DFT results

1. AgPtIr$_2$W$_2$Mo$_2$ (No. 25), 1:1 superlattice: r2SCAN W–neighbour distance averaged over the 12 closest atoms 2.780 Å